Simulation summary

[r²SCAN+rVV10] Sn4TeS3 [No. 6]: in-plane m_e* = 0.42 m₀, density of states effective mass for electrons = 0.79 m₀, electron effective density of states (Nc) at room temperature = 1.8e+19 per cm³, ΔE to next CB = 0.13 eV, hole eff. mass = 0.46 m₀, in-plane hole effective mass = 0.31 m₀
[r²SCAN] TaNbNi4Ir2 [No. 38] (remark: metallic, and in good metals electrons carry most of the heat): ratio of bulk modulus to shear modulus = 2.36, speed of sound (longitudinal) = 5.47 km s⁻¹, S-wave velocity V_S = 2.84 km s⁻¹, average sound velocity = 3.18 km s⁻¹, T_D = 402 K, κ_min = 1.1 W/(m·K)
[r²SCAN] BaZnIn3 [No. 107]: mean atomic volume = 27 Å³ per atom
[r²SCAN+rVV10] C12H18BrNO3 [No. 4]: first-neighbor distance r(C–H) = 1.08 Å, first-neighbor distance r(C–O) = 1.20 Å, minimum C–C interatomic distance = 1.34 Å, first-neighbor distance r(C–N) = 1.38 Å, first-neighbor distance r(C–Br) = 2.03 Å
[MACE-MPA-0 (machine-learned potential)] RuPt5 [No. 65] (remark: without LO-TO splitting): highest phonon wavenumber at q = 0 (without LO–TO splitting) = 178 1/cm
[SCAN] Y2PdGe [No. 38]: E_f = -1.0 eV per atom
[r²SCAN shifted to the HSE06 gap] Sr2ScTaO6 [No. 14]: long-wavelength limit of the optical refractive index n_∞ = 2.00, high-frequency dielectric constant = 4.00, refractive index n (λ = 589 nm) = 2.04, Δn(λ → ∞) = 0.009, double refraction for 589 nm light = 0.010, ν_d = 36
[GGA-PBEsol] BaZnGa [No. 187], neutral vacant Ga site, 24-atom cell, chemical potentials of the pure elements: E_f = 1.1 eV